First-principles data

According to r2SCAN, Sc3AsO7 in C2221 has a bulk-to-shear modulus ratio of 1.73, a longitudinal speed of sound of 8.54 km/s, a transverse wave speed cT of 4.88 km/s, a mean acoustic wave velocity of 5.42 km/s, a Debye temperature (ΘD) of 733 K and a minimal lattice thermal conductivity (k_min) of 2.1 W/m·K.
At the r2SCAN level, La2Pd2SbP in P-6m2 (remark: metallic, and in good metals electrons carry most of the heat) shows a bulk-to-shear modulus ratio of 2.70, a longitudinal speed of sound of 4.28 km/s, a transverse wave speed cT of 2.13 km/s, a mean acoustic wave velocity of 2.39 km/s, a Debye temperature (ΘD) of 249 K and a minimal lattice thermal conductivity (k_min) of 0.58 W/m·K.
At the r2SCAN level, Ni4Pd5 in Immm (remark: metallic, and in good metals electrons carry most of the heat) shows a bulk-to-shear modulus ratio of 2.67, a longitudinal speed of sound of 5.01 km/s, a transverse wave speed cT of 2.51 km/s, a mean acoustic wave velocity of 2.81 km/s, a Debye temperature (ΘD) of 353 K and a minimal lattice thermal conductivity (k_min) of 0.99 W/m·K.
According to r2SCAN, Hf5VN6 in C2/m (remark: metallic, and in good metals electrons carry most of the heat) has a bulk-to-shear modulus ratio of 1.59, a longitudinal speed of sound of 6.25 km/s, a transverse wave speed cT of 3.66 km/s, a mean acoustic wave velocity of 4.05 km/s, a Debye temperature (ΘD) of 538 K and a minimal lattice thermal conductivity (k_min) of 1.5 W/m·K.
According to r2SCAN, CuMnS4Zr in Imma (remark: metallic, and in good metals electrons carry most of the heat) has a bulk-to-shear modulus ratio of 2.84, a longitudinal speed of sound of 5.37 km/s, a transverse wave speed cT of 2.63 km/s, a mean acoustic wave velocity of 2.96 km/s, a Debye temperature (ΘD) of 329 K and a minimal lattice thermal conductivity (k_min) of 0.83 W/m·K.
According to r2SCAN, BaCaLaO6Sb in P-1 has a bulk-to-shear modulus ratio of 2.73, a longitudinal speed of sound of 5.73 km/s, a transverse wave speed cT of 2.84 km/s, a mean acoustic wave velocity of 3.19 km/s, a Debye temperature (ΘD) of 383 K and a minimal lattice thermal conductivity (k_min) of 1.0 W/m·K.
According to r2SCAN, BaCuF4 in Cmc21 has a bulk-to-shear modulus ratio of 2.35, a longitudinal speed of sound of 4.25 km/s, a transverse wave speed cT of 2.22 km/s, a mean acoustic wave velocity of 2.48 km/s, a Debye temperature (ΘD) of 304 K and a minimal lattice thermal conductivity (k_min) of 0.82 W/m·K.
At the r2SCAN level, AlBCu2S4 in I-4 shows a bulk-to-shear modulus ratio of 2.07, a longitudinal speed of sound of 6.71 km/s, a transverse wave speed cT of 3.64 km/s, a mean acoustic wave velocity of 4.06 km/s, a Debye temperature (ΘD) of 478 K and a minimal lattice thermal conductivity (k_min) of 1.2 W/m·K.
At the r2SCAN+rVV10 level, Ca3Te4Y in Cmmm (remark: metallic, and in good metals electrons carry most of the heat) shows a bulk-to-shear modulus ratio of 1.59, a longitudinal speed of sound of 4.25 km/s, a transverse wave speed cT of 2.49 km/s, a mean acoustic wave velocity of 2.76 km/s, a Debye temperature (ΘD) of 262 K and a minimal lattice thermal conductivity (k_min) of 0.52 W/m·K.
At the r2SCAN level, HfTe in P-6m2 (remark: metallic, and in good metals electrons carry most of the heat) shows a bulk-to-shear modulus ratio of 1.77, a longitudinal speed of sound of 4.18 km/s, a transverse wave speed cT of 2.37 km/s, a mean acoustic wave velocity of 2.64 km/s, a Debye temperature (ΘD) of 274 K and a minimal lattice thermal conductivity (k_min) of 0.61 W/m·K.
According to r2SCAN+rVV10, Y6Sb2PTe3 in C2/m (remark: metallic, and in good metals electrons carry most of the heat) has a bulk-to-shear modulus ratio of 1.62, a longitudinal speed of sound of 4.59 km/s, a transverse wave speed cT of 2.67 km/s, a mean acoustic wave velocity of 2.96 km/s, a Debye temperature (ΘD) of 290 K and a minimal lattice thermal conductivity (k_min) of 0.60 W/m·K.
At the r2SCAN level, Zr6IrZn5 in Cmmm (remark: metallic, and in good metals electrons carry most of the heat) shows a bulk-to-shear modulus ratio of 3.06, a longitudinal speed of sound of 4.73 km/s, a transverse wave speed cT of 2.26 km/s, a mean acoustic wave velocity of 2.54 km/s, a Debye temperature (ΘD) of 287 K and a minimal lattice thermal conductivity (k_min) of 0.74 W/m·K.
At the r2SCAN level, Ni3Rh3V2 in Pmmm (remark: metallic, and in good metals electrons carry most of the heat) shows a bulk-to-shear modulus ratio of 1.94, a longitudinal speed of sound of 6.33 km/s, a transverse wave speed cT of 3.50 km/s, a mean acoustic wave velocity of 3.90 km/s, a Debye temperature (ΘD) of 503 K and a minimal lattice thermal conductivity (k_min) of 1.4 W/m·K.
According to r2SCAN, TiCoRhSn in F-43m (remark: metallic, and in good metals electrons carry most of the heat) has a bulk-to-shear modulus ratio of 2.52, a longitudinal speed of sound of 5.52 km/s, a transverse wave speed cT of 2.81 km/s, a mean acoustic wave velocity of 3.15 km/s, a Debye temperature (ΘD) of 380 K and a minimal lattice thermal conductivity (k_min) of 1.0 W/m·K.
According to r2SCAN, Ag2AlMgSr in I-4m2 (remark: metallic, and in good metals electrons carry most of the heat) has a bulk-to-shear modulus ratio of 3.59, a longitudinal speed of sound of 3.79 km/s, a transverse wave speed cT of 1.71 km/s, a mean acoustic wave velocity of 1.93 km/s, a Debye temperature (ΘD) of 200 K and a minimal lattice thermal conductivity (k_min) of 0.49 W/m·K.
At the r2SCAN level, CuLa2S4 in P21/m (remark: metallic, and in good metals electrons carry most of the heat) shows a bulk-to-shear modulus ratio of 1.86, a longitudinal speed of sound of 4.91 km/s, a transverse wave speed cT of 2.75 km/s, a mean acoustic wave velocity of 3.06 km/s, a Debye temperature (ΘD) of 325 K and a minimal lattice thermal conductivity (k_min) of 0.74 W/m·K.